DFT results

1. Mg3ZnGa3 [#12]: r2SCAN ε″ (interband, 3 eV) 16, ε″ (interband, 5 eV) 3.0
2. Zr2FeIr [#123]: r2SCAN ε″ (interband, 3 eV) 17, ε″ (interband, 5 eV) 15
3. Ti3WRh2 [#123]: r2SCAN ε″ (interband, 3 eV) 18, ε″ (interband, 5 eV) 12
4. BaPt3GeSi [#63]: r2SCAN ε″ (interband, 0.5 eV) 28, ε″ (interband, 0.75 eV) 21, ε″ (interband, 1 eV) 18, ε″ (interband, 1.25 eV) 16, ε″ (interband, 1.5 eV) 11, ε″ (interband, 2 eV) 11
5. Ni7Zn2Ga3 [#69]: r2SCAN ε″ (interband, 3 eV) 8.4, ε″ (interband, 5 eV) 10
6. HfTiCu2Si4 [#99]: r2SCAN ε″ (interband, 0.5 eV) 51, ε″ (interband, 0.75 eV) 24, ε″ (interband, 1 eV) 26, ε″ (interband, 1.25 eV) 24, ε″ (interband, 1.5 eV) 28, ε″ (interband, 2 eV) 23
7. PdAu4Zn [C2/m]: r2SCAN ε″ (interband, 3 eV) 9.3, ε″ (interband, 5 eV) 5.3
8. Mg6Cu7 [#166]: r2SCAN ε″ (interband, 3 eV) 6.2, ε″ (interband, 5 eV) 3.4
9. Ca2CuSn3 [Pmm2]: r2SCAN ε″ (interband, 0.5 eV) 17, ε″ (interband, 0.75 eV) 19, ε″ (interband, 1 eV) 12, ε″ (interband, 1.25 eV) 16, ε″ (interband, 1.5 eV) 13, ε″ (interband, 2 eV) 23
10. Ti4AuAlC2 [#187]: r2SCAN ε″ (interband, 0.5 eV) 43, ε″ (interband, 0.75 eV) 44, ε″ (interband, 1 eV) 45, ε″ (interband, 1.25 eV) 24, ε″ (interband, 1.5 eV) 23, ε″ (interband, 2 eV) 15
11. WPdPt14 [#123]: r2SCAN ε″ (interband, 0.5 eV) 198, ε″ (interband, 0.75 eV) 98, ε″ (interband, 1 eV) 63, ε″ (interband, 1.25 eV) 64, ε″ (interband, 1.5 eV) 47, ε″ (interband, 2 eV) 27
12. Ti2SiN [#194]: r2SCAN ε″ (interband, 3 eV) 16, ε″ (interband, 5 eV) 9.8
13. SrNiSn2 [#62]: r2SCAN ε″ (interband, 3 eV) 9.7, ε″ (interband, 5 eV) 7.0
14. MgZr4InN2 [#187]: r2SCAN ε″ (interband, 0.5 eV) 52, ε″ (interband, 0.75 eV) 42, ε″ (interband, 1 eV) 32, ε″ (interband, 1.25 eV) 30, ε″ (interband, 1.5 eV) 22, ε″ (interband, 2 eV) 18
15. La2Pt4InSi3 [#115]: r2SCAN ε″ (interband, 3 eV) 8.0, ε″ (interband, 5 eV) 8.1
16. ZnSiP [#8]: r2SCAN+rVV10 ε″ (interband, 0.5 eV) 0.30, ε″ (interband, 0.75 eV) 0.84, ε″ (interband, 1 eV) 0.86, ε″ (interband, 1.25 eV) 0.75, ε″ (interband, 1.5 eV) 0.90, ε″ (interband, 2 eV) 2.3
17. Pd [#166]: r2SCAN ε″ (interband, 0.5 eV) 105, ε″ (interband, 0.75 eV) 57, ε″ (interband, 1 eV) 42, ε″ (interband, 1.25 eV) 32, ε″ (interband, 1.5 eV) 27, ε″ (interband, 2 eV) 19
18. MgNi4Ag [#216]: r2SCAN ε″ (interband, 0.5 eV) 136, ε″ (interband, 0.75 eV) 62, ε″ (interband, 1 eV) 39, ε″ (interband, 1.25 eV) 29, ε″ (interband, 1.5 eV) 19, ε″ (interband, 2 eV) 17
19. ScNi2Al5 [I4/mmm]: r2SCAN ε″ (interband, 0.5 eV) 68, ε″ (interband, 0.75 eV) 31, ε″ (interband, 1 eV) 21, ε″ (interband, 1.25 eV) 20, ε″ (interband, 1.5 eV) 20, ε″ (interband, 2 eV) 19
20. Sc6RuZn5 [#65]: r2SCAN ε″ (interband, 0.5 eV) 55, ε″ (interband, 0.75 eV) 21, ε″ (interband, 1 eV) 11, ε″ (interband, 1.25 eV) 12, ε″ (interband, 1.5 eV) 15, ε″ (interband, 2 eV) 17
21. TiNi5Zn2 [#139]: r2SCAN ε″ (interband, 3 eV) 15, ε″ (interband, 5 eV) 6.6
22. Zr7N8 [#2]: r2SCAN ε″ (interband, 0.5 eV) 24, ε″ (interband, 0.75 eV) 18, ε″ (interband, 1 eV) 30, ε″ (interband, 1.25 eV) 21, ε″ (interband, 1.5 eV) 9.5, ε″ (interband, 2 eV) 3.4
23. Ag2InAl2 [#127]: r2SCAN ε″ (interband, 0.5 eV) 63, ε″ (interband, 0.75 eV) 60, ε″ (interband, 1 eV) 67, ε″ (interband, 1.25 eV) 59, ε″ (interband, 1.5 eV) 48, ε″ (interband, 2 eV) 29
24. Hf2TiIn [P4/mmm]: r2SCAN ε″ (interband, 0.5 eV) 72, ε″ (interband, 0.75 eV) 64, ε″ (interband, 1 eV) 49, ε″ (interband, 1.25 eV) 33, ε″ (interband, 1.5 eV) 26, ε″ (interband, 2 eV) 24
25. MnIr3 [I4/mmm]: r2SCAN ε″ (interband, 3 eV) 26, ε″ (interband, 5 eV) 7.0
26. RhPd6Au [P4/mmm]: r2SCAN ε″ (interband, 3 eV) 10, ε″ (interband, 5 eV) 4.7
27. TiRh4Ir [#65]: r2SCAN ε″ (interband, 0.5 eV) 139, ε″ (interband, 0.75 eV) 95, ε″ (interband, 1 eV) 72, ε″ (interband, 1.25 eV) 63, ε″ (interband, 1.5 eV) 56, ε″ (interband, 2 eV) 38
28. Ru2PtGa3 [#65]: r2SCAN ε″ (interband, 3 eV) 13, ε″ (interband, 5 eV) 7.5
29. SrCuGa [P-62m]: r2SCAN ε″ (interband, 3 eV) 8.0, ε″ (interband, 5 eV) 4.4
30. TaRhAu [#44]: r2SCAN ε″ (interband, 3 eV) 26, ε″ (interband, 5 eV) 13
31. Sc4PdPt2Ag [#166]: r2SCAN ε″ (interband, 0.5 eV) 86, ε″ (interband, 0.75 eV) 39, ε″ (interband, 1 eV) 15, ε″ (interband, 1.25 eV) 7.4, ε″ (interband, 1.5 eV) 6.2, ε″ (interband, 2 eV) 6.4
32. Ta2Rh9Zn [#123]: r2SCAN ε″ (interband, 3 eV) 30, ε″ (interband, 5 eV) 8.4